crystal & symmetry & case & method & median group velocity of heat-carrying phonons along the direction of lowest thermal conductivity [km/s] & median τ of heat-carrying phonons along the direction of lowest κ [ps] \\
\hline
ZrSiTe4 & Cmc2_1, #36 & T/K = 300 & r2SCAN+rVV10 & 1.2 & 82 \\